Computed values

intermetallic Co5CuAl6 [Cmmm]
functional: DFT (r2SCAN)
conventional cell volume: 281.3 Å³
number of atoms in the cell: 24

PBr3 (phosphorus(III) bromide) [Pnma]
functional: PBE+D3
volume of the unit cell: 517.3 Å³
number of atoms in the cell: 16